First-principles data

We ran DFT (r2SCAN) on Y6Fe3Ni (Amm2) and found that its unit cell volume is 471.2 Å³ and its number of formula units Z is 2.
We ran DFT (r2SCAN) on Ta5MnRu6 (Immm, orthorhombic) and found that its cell volume is 370.8 Å³, its number of atoms in the cell is 24 and its volume per atom is 15.45 Å³.
We ran DFT (PBEsol) on MnP-type NiSi (Pnma, orthorhombic) and found that its cell volume V (8 atoms) is 94.55 Å³ and its volume per atom is 11.82 Å³.
We ran BEEF-vdW on Ni3Cu2Ga (P2/m) and found that its unit cell volume is 71.07 Å³ and its number of formula units Z is 1.
We ran SevenNet-l3i5 (machine-learned potential) on CsRbPdH4 (P-4n2, tetragonal) and found that its volume of the conventional unit cell is 333.8 Å³, its number of atoms in the cell is 14 and its volume per atom is 23.85 Å³.
When InGa5NP4As (R3, rhombohedral) is calculated with hybrid DFT (HSE06), the unit cell volume (hexagonal axes) is 712.1 Å³ and the number of formula units Z is 3.
We ran optB88-vdW on PbHOBr (P63mc) and found that its cell volume (Z = 2) is 165.2 Å³.
We ran DFT (r2SCAN) on KNaNb2O6 (P4/mmm, tetragonal) and found that its cell volume (10 atoms) is 125.3 Å³ and its volume per atom is 12.53 Å³.